monoclinic Fe2TaS3 in P21/m, No. 11 / r2SCAN+rVV10 / net magnetic moment μ: 0.8 Bohr magnetons per atom
orthorhombic HfTiFe in Imma, No. 74 / r²SCAN / net magnetic moment μ: 0.1 Bohr magnetons per atom